| compound | space group | method | result |
|---|---|---|---|
| monoclinic Ti₄Gd₂O₁₁ | C2/c, monoclinic | r2SCAN | rms atomic displacement of gadolinium per Cartesian direction at 0 K 0.032 Å; rms atomic displacement of titanium per Cartesian direction at 0 K 0.039 Å; rms atomic displacement of oxygen per Cartesian direction at 0 K 0.056 Å |
| rhombohedral CrAlGa₂O₆ | R3, rhombohedral | r²SCAN+U | rms atomic displacement of gallium per Cartesian direction at 0 K 0.035 Å; rms atomic displacement of aluminum per Cartesian direction at 0 K 0.042 Å; rms atomic displacement of chromium per Cartesian direction at 0 K 0.034 Å; rms atomic displacement of oxygen per Cartesian direction at 0 K 0.049 Å |
| tetragonal Ru₂MgO₆ | P4₂/mnm, tetragonal | r2SCAN | rms atomic displacement of magnesium per Cartesian direction at 0 K 0.049 Å; rms atomic displacement of ruthenium per Cartesian direction at 0 K 0.029 Å; rms atomic displacement of oxygen per Cartesian direction at 0 K 0.053 Å |
| Cu3Si | I4/mmm | r2SCAN | rms atomic displacement of copper per Cartesian direction at 0 K 0.043 Å; rms atomic displacement of silicon per Cartesian direction at 0 K 0.051 Å |
| monoclinic NaC₆O₂Br₄ | P2₁/c, monoclinic | r²SCAN+rVV10 | rms atomic displacement of sodium per Cartesian direction at 0 K 0.075 Å; rms atomic displacement of carbon per Cartesian direction at 0 K 0.058 Å; rms atomic displacement of oxygen per Cartesian direction at 0 K 0.068 Å; rms atomic displacement of bromine per Cartesian direction at 0 K 0.052 Å |
| trigonal Ga₃Sr₃Ge₂SbO₁₄ | P321, trigonal | r2SCAN | rms atomic displacement of strontium per Cartesian direction at 0 K 0.041 Å; rms atomic displacement of gallium per Cartesian direction at 0 K 0.038 Å; rms atomic displacement of germanium per Cartesian direction at 0 K 0.036 Å; rms atomic displacement of antimony per Cartesian direction at 0 K 0.030 Å; rms atomic displacement of oxygen per Cartesian direction at 0 K 0.059 Å |
| Rb2CeO3 | C2/m | r2SCAN | rms atomic displacement of rubidium per Cartesian direction at 0 K 0.052 Å; rms atomic displacement of cerium per Cartesian direction at 0 K 0.033 Å; rms atomic displacement of oxygen per Cartesian direction at 0 K 0.064 Å |
| tetragonal Ta₃B₂ | P4/mbm, tetragonal | r2SCAN | rms atomic displacement of tantalum per Cartesian direction at 0 K 0.024 Å; rms atomic displacement of boron per Cartesian direction at 0 K 0.055 Å |
| triclinic ZrNa₂Ge₂O₇ | P-1, triclinic | r2SCAN | rms atomic displacement of sodium per Cartesian direction at 0 K 0.071 Å; rms atomic displacement of zirconium per Cartesian direction at 0 K 0.034 Å; rms atomic displacement of germanium per Cartesian direction at 0 K 0.036 Å; rms atomic displacement of oxygen per Cartesian direction at 0 K 0.061 Å |
| monoclinic SnCoBi₂O₆ | P2₁/c, monoclinic | r²SCAN+U | rms atomic displacement of bismuth per Cartesian direction at 0 K 0.033 Å; rms atomic displacement of cobalt per Cartesian direction at 0 K 0.041 Å; rms atomic displacement of tin per Cartesian direction at 0 K 0.030 Å; rms atomic displacement of oxygen per Cartesian direction at 0 K 0.061 Å |
| trigonal Bi₄PbTe₇ | P-3m1, trigonal | r²SCAN+rVV10 | rms atomic displacement of lead per Cartesian direction at 0 K 0.039 Å; rms atomic displacement of bismuth per Cartesian direction at 0 K 0.038 Å; rms atomic displacement of tellurium per Cartesian direction at 0 K 0.041 Å |
| GeO | Pca21 | r²SCAN+rVV10 | rms atomic displacement of germanium per Cartesian direction at 0 K 0.043 Å; rms atomic displacement of oxygen per Cartesian direction at 0 K 0.060 Å |
| monoclinic BaSCNCl | P2₁/m, monoclinic | r2SCAN | rms atomic displacement of barium per Cartesian direction at 0 K 0.043 Å; rms atomic displacement of carbon per Cartesian direction at 0 K 0.068 Å; rms atomic displacement of nitrogen per Cartesian direction at 0 K 0.077 Å; rms atomic displacement of sulfur per Cartesian direction at 0 K 0.065 Å; rms atomic displacement of chlorine per Cartesian direction at 0 K 0.062 Å |
| cubic Rb₂GeF₆ | Fm-3m, cubic | r2SCAN | rms atomic displacement of rubidium per Cartesian direction at 0 K 0.054 Å; rms atomic displacement of germanium per Cartesian direction at 0 K 0.044 Å; rms atomic displacement of fluorine per Cartesian direction at 0 K 0.072 Å |
| tetragonal CoFeMn₆ | P4/mmm, tetragonal | r2SCAN | rms atomic displacement of manganese per Cartesian direction at 0 K 0.042 Å; rms atomic displacement of iron per Cartesian direction at 0 K 0.040 Å; rms atomic displacement of cobalt per Cartesian direction at 0 K 0.039 Å |
| orthorhombic Rb₃AsSe₄ | Pnma, orthorhombic | r²SCAN+rVV10 | rms atomic displacement of rubidium per Cartesian direction at 0 K 0.058 Å; rms atomic displacement of arsenic per Cartesian direction at 0 K 0.043 Å; rms atomic displacement of selenium per Cartesian direction at 0 K 0.053 Å |